AgInTe2 (space group I-42d) by revTPSS → volume of the conventional unit cell 540.6 Å³, number of atoms in the cell 16